Calculated properties

At the PBE+U level, Ba2MnReO6 in R-3m shows a conventional cell volume (hexagonal axes, Z = 6) of 885.6 Å³.
At the PBEsol level, TiNiSi4 in F222 shows a conventional cell volume of 311.9 Å³ and a number of formula units Z of 4.
At the r2SCAN+rVV10 level, ClINbS₂ in C2/m, #12 shows a conventional cell volume of 510.2 Å³ and a number of atoms in the cell of 20.
At the PBE0 level, Br₂Fr₂I₃P in Cm, #8 shows a conventional cell volume (Z = 2) of 775.4 Å³ and a volume per atom of 48.46 Å³.
At the r2SCAN level, Li3Pu3SnS8 in R-3m shows a conventional cell volume (hexagonal axes) of 1008 Å³ and a number of atoms in the cell of 45.
At the r2SCAN+rVV10 level, Cl₂NbO₄Sb in Pm, #6 shows a conventional cell volume of 143.9 Å³ and a number of atoms in the cell of 8.
According to LDA, vacancy-ordered double perovskite Rb2PtCl6 in Fm-3m has a conventional cell volume of 867.3 Å³, a number of atoms in the cell of 36 and a volume per atom of 24.09 Å³.
According to PBE, B₂CeIr₂ in Fddd, #70 has a conventional cell volume (40 atoms) of 602.8 Å³.